DFT results

| formula | space group | theory | result |
|---|---|---|---|
| Ca3RuS6 | R-3c | PBEsol+DMFT | electronic heat capacity coefficient γ 14.72 mJ/(mol K²) |
| Ru5Ta2MgB2 | P4/mbm, tetragonal | r²SCAN | energy above hull 23 meV/atom; cohesive energy 6.60 eV/atom; states at Fermi level 0.51 per eV per atom; unenhanced Sommerfeld coefficient 12.1 mJ/(mol K²); density 11.72 g/cm³; formation energy with spin-orbit coupling -0.455 eV/atom |
| InNiMg | P2_1/m, monoclinic | r²SCAN | energy above hull 71 meV/atom; cohesive energy 3.07 eV/atom; states at Fermi level 0.41 per eV per atom; unenhanced Sommerfeld coefficient 2.91 mJ/(mol K²); density 5.78 g/cm³ |
| CoW2Ta3 | P4/mmm, tetragonal | PBEsol+DMFT | electronic heat capacity coefficient γ 13.566 mJ/(mol K²) |